Computed values

r²SCAN+rVV10 predicts that Cu2HgSnTe4 [I-42m] has a per cent change in a-axis length for a unit-cell volume change of 1 per cent of 0.34 and a percent expansion of the c axis for 1% volume expansion of 0.31.
r²SCAN gives B3 Fe1 Mn1 [Cmcm] a per cent change in a-axis length for a unit-cell volume change of 1 per cent of 0.47, a percentage b-axis strain at 1% volumetric strain of 0.27 and a percent expansion of the c axis for 1% volume expansion of 0.26.
r²SCAN predicts that Mn2 Se4 Si1 [Pnma] has a per cent change in a-axis length for a unit-cell volume change of 1 per cent of 0.38, a percentage b-axis strain at 1% volumetric strain of 0.40 and a percent expansion of the c axis for 1% volume expansion of 0.22.
r²SCAN gives La3 O6 Zn1 [Cmc21] a per cent change in a-axis length for a unit-cell volume change of 1 per cent of 0.38, a percentage b-axis strain at 1% volumetric strain of 0.34 and a percent expansion of the c axis for 1% volume expansion of 0.27.
r²SCAN+rVV10 predicts that Ba1 Pd1 S2 [Cmcm] has a per cent change in a-axis length for a unit-cell volume change of 1 per cent of 0.35, a percentage b-axis strain at 1% volumetric strain of 0.28 and a percent expansion of the c axis for 1% volume expansion of 0.38.
r²SCAN+U predicts that monoclinic vanadium(IV) oxide [P21/c] has a per cent change in a-axis length for a unit-cell volume change of 1 per cent of 0.33, a percentage b-axis strain at 1% volumetric strain of 0.38 and a percent expansion of the c axis for 1% volume expansion of 0.31.
r²SCAN+U predicts that 6H-strontium manganese trioxide has a per cent change in a-axis length for a unit-cell volume change of 1 per cent of 0.34 and a percent expansion of the c axis for 1% volume expansion of 0.32.
r²SCAN predicts that Cu4 Si4 Zr3 [Immm] has a per cent change in a-axis length for a unit-cell volume change of 1 per cent of 0.30, a percentage b-axis strain at 1% volumetric strain of 0.38 and a percent expansion of the c axis for 1% volume expansion of 0.33.